{"formula": "SrAu2In", "sg": "R-3m", "xc": "GGA-PBEsol", "cell volume V (hexagonal axes, 12 atoms) [Å³]": 294.1}
{"formula": "SnGeO4", "sg": "I41/amd", "xc": "r²SCAN+rVV10", "cell volume V [Å³]": 271.7, "number of formula units Z": 4}
{"formula": "ordered PbZr0.5Ti0.5O3", "sg": "P4/mmm", "xc": "LDA+U", "cell volume V (10 atoms) [Å³]": 130.0}
{"formula": "germanium ditelluride (GeTe2)", "sg": "P41212", "xc": "SevenNet-0 (machine-learned potential)", "cell volume V (12 atoms) [Å³]": 402.8}
{"formula": "ordered Cd0.2Hg0.8Se", "sg": "Imm2", "xc": "SevenNet-l3i5 (machine-learned potential)", "cell volume V [Å³]": 614.5, "number of atoms in the cell": 20}
{"formula": "NiPt", "sg": "R-3m", "xc": "GGA-PBEsol", "cell volume V (hexagonal axes) [Å³]": 77.91, "number of atoms in the cell": 6}
{"formula": "RbNaCoMnSe3", "sg": "P-1", "xc": "r²SCAN", "cell volume V (28 atoms) [Å³]": 747.9}
{"formula": "cuprous oxide (Cu2O)", "sg": "I4/mmm", "xc": "r²SCAN", "cell volume V (Z = 2) [Å³]": 76.74}
{"formula": "Ni5PtB6", "sg": "Cm", "xc": "MS0", "cell volume V (Z = 2) [Å³]": 217.1}
{"formula": "Sn3GeS6SeTe", "sg": "Cm", "xc": "GGA-PBEsol", "cell volume V (24 atoms) [Å³]": 565.5}
{"formula": "Al2Si2S3O3", "sg": "P1", "xc": "SevenNet-0 (machine-learned potential)", "cell volume V (Z = 1) [Å³]": 147.5}
{"formula": "ordered BeGeP0.5As1.5", "sg": "C2", "xc": "PBEsol+D3(BJ)", "cell volume V [Å³]": 296.5, "number of atoms in the cell": 16, "volume per atom [Å³]": 18.53}
{"formula": "MgZn5O6", "sg": "P3m1", "xc": "revPBE+D3(BJ)", "cell volume V [Å³]": 145.3, "number of atoms in the cell": 12}
{"formula": "CsBa2AlO4", "sg": "P213", "xc": "r²SCAN", "cell volume V [Å³]": 605.8, "number of atoms in the cell": 32}
{"formula": "Hf3TeSe", "sg": "Cmcm", "xc": "SCAN+rVV10", "cell volume V [Å³]": 465.5, "number of formula units Z": 4}
{"formula": "ordered GaP0.5As0.25Sb0.25", "sg": "Pm", "xc": "r²SCAN", "cell volume V (8 atoms) [Å³]": 183.3, "volume per atom [Å³]": 22.92}